Computed values

r²SCAN predicts that CaAg2GeF8 [#10] has an energy above the convex hull of 81 meV/atom, a cohesive energy (E_coh) of 4.08 eV per atom and a crystal density of 4.51 g/cm³. r²SCAN gives rubidium potassium mercury fluoride (Rb3K3HgF8) [#166] an energy above the convex hull of 14 meV/atom, a cohesive energy (E_coh) of 3.48 eV per atom, a crystal density of 3.77 g/cm³ and an E_form (SOC) of -2.652 eV per atom. r2SCAN+U+rVV10 predicts that WSF4 [#29] has an energy above the convex hull of 45 meV/atom and a crystal density of 4.68 g/cm³. r²SCAN predicts that calcium zirconium iridium oxide (CaZrIrO6) [#163] has an energy above the convex hull of 75 meV/atom, a cohesive energy (E_coh) of 5.82 eV per atom, a crystal density of 5.77 g/cm³ and an E_form (SOC) of -2.281 eV per atom.